## CsInO2 (Pbca), temperature: 300
Boltzmann equation in r²SCAN results
mean fractional phonon linewidth ⟨Γ/ω⟩ at T = 300 K from r²SCAN: 16.6 %